Simulation summary

Formula	Symmetry	Case	Theory	Remark	Result
Hf2GaBi3	P-4m2	-	DFT-PBEsol	-	wavenumber of the lowest-lying optical phonon at the Brillouin zone centre (negative if imaginary) 59.62 1/cm
La2O3(0001) (P-3m1)/WSe2(0001) (P6_3/mmc) heterostructure, coincidence cell 2	-	-	r²SCAN+rVV10 with HSE06 band edges	-	valence band discontinuity ΔE_v (positive if higher in La2O3) -1.82 eV; conduction band discontinuity ΔE_c (positive if higher in La2O3) 2.04 eV
PdAg4Zn5	P4/mmm	-	DFT-r2SCAN	-	average volume per atom 15 Å³/atom
CuHg2AlTe4	I-42m	-	DFT-r2SCAN	-	wavenumber of the lowest-lying optical phonon at the Brillouin zone centre (negative if imaginary) 32.62 1/cm
Pnma ZrGe(010) on R-3 MgPdF6(01-12)	-	-	r²SCAN+rVV10 with HSE06 band edges	this method failed a lab check: a barrier's change between two metals on one substrate	electron injection barrier 1.16 eV; hole injection barrier 3.08 eV
PtIn3Ga	C2/m	-	DFT-r2SCAN	-	ratio of absorption cross-section to particle volume for a small sphere suspended in water at wavelengths of 400 to 700 nm 11 μm²/μm³; ratio of absorption cross-section to particle volume for a small sphere suspended in water at wavelengths of 700 to 1350 nm 3.0 μm²/μm³
Y2CoIrB2N2	P-4m2	-	DFT-r2SCAN	-	rigidity modulus 114 GPa; E-modulus 291 GPa; Poisson's coefficient ν 0.27; crystal density 8.28 g/cc; inverse volume compressibility 214 GPa; universal anisotropic index 0.14
Ca4MgSi2N6	Fddd	substitutional vanadium impurity at the Mg site	r²SCAN with HSE06 band edges	-	PL band width W(300 K) for hole capture by the 0 state 0.63 eV